Simulation summary

Formula & Symmetry & Functional & Remark & Result \\
\hline
MnO & I4̄m2 & HSE & - & magnetic moment 0.00 μB per formula unit \\
AsLiW & F4̄3m & r2SCAN+rVV10 & - & total spin moment 1.39 μB per formula unit \\
BaNaPS₄ & P2₁/m & r2SCAN+rVV10 & - & net magnetic moment 0.00 μB/formula unit \\
L10 FePt & - & GGA-PBEsol & - & magnetic moment per formula unit 3.24 μB \\
CoCu₇ & Fm3̄m & PBEsol+SOC & not the ground state & total spin moment 0.92 μB per formula unit \\
HfMn₂Nb & P4/mmm & r2SCAN+SOC & other calculations of this phase find no net moment & magnetic moment 0.55 μB per formula unit \\
K3Co2F7 & I4/mmm & r²SCAN & - & total magnetic moment per formula unit 0.00 μB \\
O₆Sr₂TiW & Fm3̄m & r²SCAN & - & total magnetic moment per formula unit 0.00 μB \\
CoGa₁₂Lu₄ & Im3̄m & GGA-PBE & - & total magnetic moment 0.00 μB per formula unit \\
Ag₁₆Al₈B₇InS₃₂ & I4̄ & B3LYP & - & net magnetic moment 0.00 μB per formula unit \\
FeO₄P-II & - & GGA-PBEsol & other calculations of this phase find no net moment & net moment 4.79 μB/formula unit \\
Zr3Ni3As4 & I-43d & r2SCAN+rVV10 & - & total magnetic moment per formula unit 0.00 μB \\